Computed values

MnFe4Si3 [Amm2, orthorhombic] was studied in r²SCAN, where its energy above hull (E_hull) equals 15 meV atom⁻¹, its E_coh per atom equals 4.76 eV/atom, its total DOS at the Fermi energy equals 0.60 per eV per atom, its band-structure Sommerfeld coefficient γ_band equals 11.28 mJ/(mol K²) and its crystallographic density Dx equals 6.49 g/cm^3. CrRhTiO6 [P42nm] was studied in r2SCAN+U, where its energy above hull (E_hull) equals 53 meV atom⁻¹, its total DOS at the Fermi energy equals 0.17 per eV per atom, its band-structure Sommerfeld coefficient γ_band equals 3.60 mJ/(mol K²) and its crystallographic density Dx equals 5.42 g/cm^3. SrMg4Ga2 [Cmmm, orthorhombic] was studied in r²SCAN, where its energy above hull (E_hull) equals 7 meV atom⁻¹, its E_coh per atom equals 2.32 eV/atom, its total DOS at the Fermi energy equals 0.40 per eV per atom, its band-structure Sommerfeld coefficient γ_band equals 6.58 mJ/(mol K²) and its crystallographic density Dx equals 3.24 g/cm^3. La2Pt3Zn2 [Cmcm, orthorhombic] was studied in r²SCAN, where its energy above hull (E_hull) equals 0.0 meV atom⁻¹, its E_coh per atom equals 5.00 eV/atom, its total DOS at the Fermi energy equals 0.54 per eV per atom, its band-structure Sommerfeld coefficient γ_band equals 8.89 mJ/(mol K²), its crystallographic density Dx equals 11.22 g/cm^3 and its E_form (SOC) equals -0.985 eV/atom. Within r²SCAN, Sc8GeTe4Se3 [R-3m, rhombohedral] is found to have an energy above hull (E_hull) of 26 meV atom⁻¹, an E_coh per atom of 4.78 eV/atom, a total DOS at the Fermi energy of 0.53 per eV per atom, a band-structure Sommerfeld coefficient γ_band of 19.8 mJ/(mol K²), a crystallographic density Dx of 5.33 g/cm^3 and an E_form (SOC) of -1.481 eV/atom. Within r²SCAN, Y6AgAl5 [Cmmm, orthorhombic] is found to have an energy above hull (E_hull) of 32 meV atom⁻¹, an E_coh per atom of 4.22 eV/atom, a total DOS at the Fermi energy of 0.45 per eV per atom, a band-structure Sommerfeld coefficient γ_band of 12.8 mJ/(mol K²) and a crystallographic density Dx of 4.54 g/cm^3. Within r2SCAN+rVV10, InHfTe2 [P-3m1, trigonal] is found to have an energy above hull (E_hull) of 97 meV atom⁻¹, an E_coh per atom of 4.22 eV/atom, a total DOS at the Fermi energy of 0.36 per eV per atom, a band-structure Sommerfeld coefficient γ_band of 3.44 mJ/(mol K²), a crystallographic density Dx of 7.75 g/cm^3 and an E_form (SOC) of -0.630 eV/atom. Within r²SCAN, SmMn4Al8 [I4/mmm] is found to have an energy above hull (E_hull) of 0.0 meV atom⁻¹, a total DOS at the Fermi energy of 0.31 per eV per atom, a band-structure Sommerfeld coefficient γ_band of 9.6 mJ/(mol K²), a crystallographic density Dx of 4.77 g/cm^3 and a total magnetic moment without the 4f contribution of 0.00 μB per formula unit. Within r²SCAN, Hf4NiIr [I422, tetragonal] is found to have an energy above hull (E_hull) of 44 meV atom⁻¹, an E_coh per atom of 6.73 eV/atom, a total DOS at the Fermi energy of 1.24 per eV per atom, a band-structure Sommerfeld coefficient γ_band of 17.52 mJ/(mol K²), a crystallographic density Dx of 14.23 g/cm^3 and an E_form (SOC) of -0.539 eV/atom. Sc6Ni5Ge [Immm] was studied in r²SCAN, where its energy above hull (E_hull) equals 57 meV atom⁻¹, its E_coh per atom equals 4.79 eV/atom, its total DOS at the Fermi energy equals 0.67 per eV per atom, its band-structure Sommerfeld coefficient γ_band equals 19.0 mJ/(mol K²) and its crystallographic density Dx equals 5.47 g/cm^3. Within r²SCAN, Ca2Pd3PtSi4 [P-4m2, tetragonal] is found to have an energy above hull (E_hull) of 53 meV atom⁻¹, an E_coh per atom of 4.90 eV/atom, a total DOS at the Fermi energy of 0.42 per eV per atom, a band-structure Sommerfeld coefficient γ_band of 9.8 mJ/(mol K²), a crystallographic density Dx of 6.74 g/cm^3 and an E_form (SOC) of -0.813 eV/atom. Y3Ga8 [C2/m, monoclinic] was studied in r²SCAN, where its energy above hull (E_hull) equals 0.0 meV atom⁻¹, its E_coh per atom equals 3.83 eV/atom, its total DOS at the Fermi energy equals 0.23 per eV per atom, its band-structure Sommerfeld coefficient γ_band equals 5.8 mJ/(mol K²) and its crystallographic density Dx equals 6.26 g/cm^3. Within r²SCAN, Y3ThRu4 [R-3m, rhombohedral] is found to have an energy above hull (E_hull) of 0.0 meV atom⁻¹, an E_coh per atom of 5.84 eV/atom, a total DOS at the Fermi energy of 0.46 per eV per atom, a band-structure Sommerfeld coefficient γ_band of 8.72 mJ/(mol K²), a crystallographic density Dx of 9.33 g/cm^3 and an E_form (SOC) of -0.415 eV/atom. Within r2SCAN+U+rVV10, TiF [P3m1, trigonal] is found to have an energy above hull (E_hull) of 319 meV atom⁻¹, a total DOS at the Fermi energy of 0.14 per eV per atom, a band-structure Sommerfeld coefficient γ_band of 0.66 mJ/(mol K²) and a crystallographic density Dx of 4.09 g/cm^3. MnNiSn [F-43m, cubic] was studied in r²SCAN, where its energy above hull (E_hull) equals 0.0 meV atom⁻¹, its E_coh per atom equals 3.91 eV/atom, its total DOS at the Fermi energy equals 0.60 per eV per atom, its band-structure Sommerfeld coefficient γ_band equals 4.23 mJ/(mol K²), its crystallographic density Dx equals 7.52 g/cm^3 and its E_form (SOC) equals -0.199 eV/atom. Sr2IrZn2 [C2/m, monoclinic] was studied in r²SCAN, where its energy above hull (E_hull) equals 33 meV atom⁻¹, its E_coh per atom equals 3.04 eV/atom, its total DOS at the Fermi energy equals 0.46 per eV per atom, its band-structure Sommerfeld coefficient γ_band equals 5.45 mJ/(mol K²), its crystallographic density Dx equals 6.32 g/cm^3 and its E_form (SOC) equals -0.290 eV/atom. Rh4AlSi3 [R3] was studied in r²SCAN, where its energy above hull (E_hull) equals 55 meV atom⁻¹, its E_coh per atom equals 5.79 eV/atom, its total DOS at the Fermi energy equals 0.60 per eV per atom, its band-structure Sommerfeld coefficient γ_band equals 11.28 mJ/(mol K²) and its crystallographic density Dx equals 8.30 g/cm^3. Within r²SCAN, LaRh2Sb2 [P4/nmm, tetragonal] is found to have an energy above hull (E_hull) of 0.0 meV atom⁻¹, an E_coh per atom of 4.93 eV/atom, a total DOS at the Fermi energy of 0.58 per eV per atom, a band-structure Sommerfeld coefficient γ_band of 6.85 mJ/(mol K²), a crystallographic density Dx of 8.96 g/cm^3 and an E_form (SOC) of -0.940 eV/atom. Sr5In2Sn [I4/mcm] was studied in r²SCAN, where its energy above hull (E_hull) equals 37 meV atom⁻¹, its E_coh per atom equals 2.68 eV/atom, its total DOS at the Fermi energy equals 0.65 per eV per atom, its band-structure Sommerfeld coefficient γ_band equals 12.24 mJ/(mol K²), its crystallographic density Dx equals 4.21 g/cm^3 and its E_form (SOC) equals -0.552 eV/atom. Within r2SCAN+U, Cs9Fe2O8 [C2/c] is found to have an energy above hull (E_hull) of 8 meV atom⁻¹, a total DOS at the Fermi energy of 0.55 per eV per atom, a band-structure Sommerfeld coefficient γ_band of 24.7 mJ/(mol K²) and a crystallographic density Dx of 4.92 g/cm^3. Nd5Tl3 [I4/mcm] was studied in r²SCAN, where its energy above hull (E_hull) equals 0.0 meV atom⁻¹, its total DOS at the Fermi energy equals 0.65 per eV per atom, its band-structure Sommerfeld coefficient γ_band equals 12.16 mJ/(mol K²), its crystallographic density Dx equals 8.89 g/cm^3, its total magnetic moment without the 4f contribution equals 0.51 μB per formula unit and its E_form (SOC) equals -0.492 eV/atom. Within r2SCAN+rVV10, CdBiSb [P1, triclinic] is found to have an energy above hull (E_hull) of 116 meV atom⁻¹, an E_coh per atom of 2.16 eV/atom, a total DOS at the Fermi energy of 0.37 per eV per atom, a band-structure Sommerfeld coefficient γ_band of 2.64 mJ/(mol K²), a crystallographic density Dx of 8.49 g/cm^3 and an E_form (SOC) of 0.073 eV/atom. Within r²SCAN, ScNiPtGa [P-6m2, hexagonal] is found to have an energy above hull (E_hull) of 49 meV atom⁻¹, an E_coh per atom of 5.14 eV/atom, a total DOS at the Fermi energy of 0.67 per eV per atom, a band-structure Sommerfeld coefficient γ_band of 6.28 mJ/(mol K²), a crystallographic density Dx of 9.72 g/cm^3 and an E_form (SOC) of -0.831 eV/atom. Ti6Ni16Si7 [Fm-3m] was studied in r²SCAN, where its energy above hull (E_hull) equals 0.0 meV atom⁻¹, its E_coh per atom equals 5.39 eV/atom, its total DOS at the Fermi energy equals 0.58 per eV per atom, its band-structure Sommerfeld coefficient γ_band equals 39.7 mJ/(mol K²) and its crystallographic density Dx equals 6.94 g/cm^3. Ca2CuAl4Ge2 [I4/mmm, tetragonal] was studied in r²SCAN, where its energy above hull (E_hull) equals 29 meV atom⁻¹, its E_coh per atom equals 3.79 eV/atom, its total DOS at the Fermi energy equals 0.31 per eV per atom, its band-structure Sommerfeld coefficient γ_band equals 6.48 mJ/(mol K²) and its crystallographic density Dx equals 3.77 g/cm^3. Within r²SCAN, Nb2AlSb3 [P-4m2] is found to have an energy above hull (E_hull) of 24 meV atom⁻¹, an E_coh per atom of 4.35 eV/atom, a total DOS at the Fermi energy of 0.19 per eV per atom, a band-structure Sommerfeld coefficient γ_band of 2.76 mJ/(mol K²), a crystallographic density Dx of 7.81 g/cm^3 and an E_form (SOC) of -0.334 eV/atom. Within r²SCAN, Ba5Ir2 [C2/c, monoclinic] is found to have an energy above hull (E_hull) of 70 meV atom⁻¹, an E_coh per atom of 3.66 eV/atom, a total DOS at the Fermi energy of 0.61 per eV per atom, a band-structure Sommerfeld coefficient γ_band of 10.08 mJ/(mol K²), a crystallographic density Dx of 6.67 g/cm^3 and an E_form (SOC) of -0.142 eV/atom. Within r²SCAN, Mg6Ag5Al [Immm, orthorhombic] is found to have an energy above hull (E_hull) of 24 meV atom⁻¹, an E_coh per atom of 2.52 eV/atom, a total DOS at the Fermi energy of 0.24 per eV per atom, a band-structure Sommerfeld coefficient γ_band of 6.8 mJ/(mol K²) and a crystallographic density Dx of 5.43 g/cm^3. Within r²SCAN, Sm2Re3Si5 [P4/mnc, tetragonal] (remark: 4f levels left out) is found to have an energy above hull (E_hull) of 0.0 meV atom⁻¹, a total DOS at the Fermi energy of 0.36 per eV per atom, a band-structure Sommerfeld coefficient γ_band of 8.4 mJ/(mol K²), a crystallographic density Dx of 9.80 g/cm^3 and an E_form (SOC) of -0.608 eV/atom. Within r²SCAN, Ti6Ga2Al [P-62m, hexagonal] is found to have an energy above hull (E_hull) of 85 meV atom⁻¹, an E_coh per atom of 4.49 eV/atom, a total DOS at the Fermi energy of 0.76 per eV per atom, a band-structure Sommerfeld coefficient γ_band of 16.11 mJ/(mol K²) and a crystallographic density Dx of 4.99 g/cm^3. Within r²SCAN, Hf2Rh3Sn2 [R3m, rhombohedral] is found to have an energy above hull (E_hull) of 0.0 meV atom⁻¹, an E_coh per atom of 5.92 eV/atom, a total DOS at the Fermi energy of 0.46 per eV per atom, a band-structure Sommerfeld coefficient γ_band of 7.56 mJ/(mol K²), a crystallographic density Dx of 11.64 g/cm^3 and an E_form (SOC) of -0.843 eV/atom. AgNi2S3 [P-3m1, trigonal] was studied in r²SCAN, where its energy above hull (E_hull) equals 31 meV atom⁻¹, its E_coh per atom equals 3.87 eV/atom, its total DOS at the Fermi energy equals 0.05 per eV per atom, its band-structure Sommerfeld coefficient γ_band equals 0.66 mJ/(mol K²) and its crystallographic density Dx equals 5.47 g/cm^3.